Simulation summary

Sr2Au5Ge (I4mm, #107)
functional: DFT (r2SCAN)
C_abs/V of a small sphere in water (400–700 nm): 24 μm²/μm³
C_abs/V of a small sphere in water (700–1350 nm): 5.8 μm²/μm³

V5W4Ru (P4/mmm, #123)
functional: DFT (r2SCAN)
C_abs/V of a small sphere in water (400–700 nm): 10 μm²/μm³
C_abs/V of a small sphere in water (700–1350 nm): 3.8 μm²/μm³

CaAu9Bi2 (P63/mmc, #194)
functional: DFT (r2SCAN)
C_abs/V of a small sphere in water (400–700 nm): 16 μm²/μm³
C_abs/V of a small sphere in water (700–1350 nm): 5.1 μm²/μm³

Sc3Ag (Imma, #74)
functional: DFT (r2SCAN)
C_abs/V of a small sphere in water (400–700 nm): 19 μm²/μm³
C_abs/V of a small sphere in water (700–1350 nm): 5.5 μm²/μm³

ZrAu3Zn (C2/m)
functional: DFT (r2SCAN)
C_abs/V of a small sphere in water (400–700 nm): 14 μm²/μm³
C_abs/V of a small sphere in water (700–1350 nm): 4.8 μm²/μm³

Y4AlSe3 (Cmmm, #65)
functional: r2SCAN+rVV10
C_abs/V of a small sphere in water (400–700 nm): 26 μm²/μm³
C_abs/V of a small sphere in water (700–1350 nm): 10 μm²/μm³

Sr3Pd4Zn2 (C2/m, #12)
functional: DFT (r2SCAN)
C_abs/V of a small sphere in water (400–700 nm): 28 μm²/μm³
C_abs/V of a small sphere in water (700–1350 nm): 8.1 μm²/μm³

Hf3Ir5B2 (P4/mbm, #127)
functional: DFT (r2SCAN)
C_abs/V of a small sphere in water (400–700 nm): 11 μm²/μm³
C_abs/V of a small sphere in water (700–1350 nm): 2.4 μm²/μm³

ordered YTe0.2S0.8 (C2/m, #12)
functional: DFT (r2SCAN)
C_abs/V of a small sphere in water (400–700 nm): 50 μm²/μm³
C_abs/V of a small sphere in water (700–1350 nm): 5.9 μm²/μm³

Ca2PdPtZn (Imm2, #44)
functional: DFT (r2SCAN)
C_abs/V of a small sphere in water (400–700 nm): 25 μm²/μm³
C_abs/V of a small sphere in water (700–1350 nm): 8.6 μm²/μm³

Au3In2Ga (C2/c, #15)
functional: DFT (r2SCAN)
C_abs/V of a small sphere in water (400–700 nm): 8.0 μm²/μm³
C_abs/V of a small sphere in water (700–1350 nm): 1.9 μm²/μm³

Y2Ru3Rh (R-3m, #166)
functional: DFT (r2SCAN)
C_abs/V of a small sphere in water (400–700 nm): 11 μm²/μm³
C_abs/V of a small sphere in water (700–1350 nm): 2.4 μm²/μm³

Ca3Pt8Au (R3m)
functional: DFT (r2SCAN)
C_abs/V of a small sphere in water (400–700 nm): 17 μm²/μm³
C_abs/V of a small sphere in water (700–1350 nm): 4.6 μm²/μm³

ScAuIn (P-62c, #190)
functional: DFT (r2SCAN)
C_abs/V of a small sphere in water (400–700 nm): 14 μm²/μm³
C_abs/V of a small sphere in water (700–1350 nm): 3.5 μm²/μm³

PtCuAg (I4mm, #107)
functional: DFT (r2SCAN)
C_abs/V of a small sphere in water (400–700 nm): 20 μm²/μm³
C_abs/V of a small sphere in water (700–1350 nm): 5.4 μm²/μm³

Au4SnSb (F-43m)
functional: DFT (r2SCAN)
C_abs/V of a small sphere in water (400–700 nm): 10 μm²/μm³
C_abs/V of a small sphere in water (700–1350 nm): 5.5 μm²/μm³